DFT results

GdNiAl2 [Cmcm] by r2SCAN => DOS at the Fermi level 0.45 per eV per atom
tetragonal ZrO2(001) on ScNiSb(110), fit 2 by r2SCAN+rVV10 => work of separation (WoS) 1.76 J m⁻², minimum interfacial distance 1.96 Å, interface dipole potential 0.0642 eV
zirconium silicate [I41/amd], zirconium interstitial by r2SCAN with HSE06 band edges => unpaired-electron count n_unp at a net charge of +4 0.00, unpaired-electron count n_unp at a net charge of +3 1, unpaired-electron count n_unp at a net charge of +2 0.00, unpaired-electron count n_unp at a net charge of +1 1, unpaired-electron count n_unp at a net charge of 0 0.00, unpaired-electron count n_unp at a net charge of -1 1
Ta4Nb4Mo [I4/mmm] by r2SCAN (remark: metallic, and in good metals electrons carry most of the heat) => Pugh's ductility index (B/G) 3.97, longitudinal speed of sound 4.61 km s⁻¹, sound velocity vT (shear mode) 2.00 km s⁻¹, Debye sound velocity vD 2.26 km s⁻¹, θD 258 K, minimal lattice thermal conductivity (k_min) 0.71 W/mK